Calculated properties

Compound & Symmetry & Functional & Result \\
\hline
monoclinic Nb$_2$WTiC$_4$ & Cm & SOGGA11 & conventional cell volume 178.2 Å³; number of atoms in the cell 16 \\
Mg3Cd3S4Se2 & Cm & WC & conventional cell volume 473.6 Å³; number of atoms in the cell 24 \\
orthorhombic In$_3$GaTe$_2$Se$_2$ & F222 & PET-MAD-S 1.6 (machine-learned potential) & conventional cell volume (32 atoms) 955.5 Å³ \\
Sn4Te5S & C2/m & DFT-PBEsol & conventional cell volume 589.1 Å³; number of formula units Z 2 \\
cubic caesium lead bromide & - & MACE-MPA-0 (machine-learned potential) & conventional cell volume (5 atoms) 217.4 Å³; volume per atom 43.48 Å³ \\
full-Heusler ZrNi$_2$Ga & - & DFT (LDA) & conventional cell volume (Z = 4) 213.1 Å³ \\
orthorhombic BaCaCu$_4$Si$_4$N$_2$ & Cmmm & DFT-r2SCAN & conventional cell volume (24 atoms) 376.9 Å³; volume per atom 15.70 Å³ \\
scheelite-type lead molybdenum oxide & - & r2SCAN+U & conventional cell volume 359.0 Å³; number of formula units Z 4; volume per atom 14.96 Å³ \\
triclinic Hg$_2$SnGeAsP$_3$ & P1 & DFT-r2SCAN & conventional cell volume 197.0 Å³; number of atoms in the cell 8; volume per atom 24.63 Å³ \\
orthorhombic Ba$_3$Ge$_2$Si$_2$ & Immm & DFT-r2SCAN & conventional cell volume 411.2 Å³; number of formula units Z 2; volume per atom 29.37 Å³ \\
ThMo2Si2C & P4/mmm & DFT-r2SCAN & conventional cell volume (6 atoms) 96.06 Å³ \\
Ti3WZn2 & P4/mmm & DFT-r2SCAN & conventional cell volume 93.82 Å³; number of formula units Z 1 \\